Calculated properties

* Tb2Fe17C2 in C2/m: r2SCAN+DMFT at 600 K with a fixed double counting (remark: 4f levels left out) DMFT luminous transmittance of a 10 nm thick metallic film 19 %, band gap in the paramagnetic state (DMFT optics) 0.0 eV, DMFT optical spectral weight below 0.5 eV relative to band theory 81 %, DMFT absorption coefficient at 5000 nm 31.2 per μm, reflectance at a wavelength of 5000 nm from dynamical mean-field theory 85 %, DMFT solar absorptance of a flat surface 32.4 %
* Co6Sc12Sn in Im-3: r2SCAN+DMFT at 600 K with a fixed double counting DMFT luminous transmittance of a 10 nm thick metallic film 19 %, band gap in the paramagnetic state (DMFT optics) 0.0 eV, DMFT optical spectral weight below 0.5 eV relative to band theory 99 %, DMFT absorption coefficient at 5000 nm 21.6 per μm, reflectance at a wavelength of 5000 nm from dynamical mean-field theory 79 %, DMFT solar absorptance of a flat surface 44.1 %